DFT results

ErSb/GaAs(001) contact; r2SCAN with HSE06 band edges (remark: this method failed a lab check: a barrier's change between two contacts on one III–V crystal; this method failed a lab check: a barrier's change between two nitrides or other such compounds on Si or Ge; 4f levels left out); ΦBn: 0.23 eV; ΦBp: 1.00 eV
L12-ordered CuAu₃(100)/tetragonal BaTiO₃(100), fit 3; r2SCAN+rVV10 with HSE06 band edges (remark: this method failed a lab check: a barrier's change between two metals on one substrate); ΦBn: 0.120 eV; ΦBp: 3.16 eV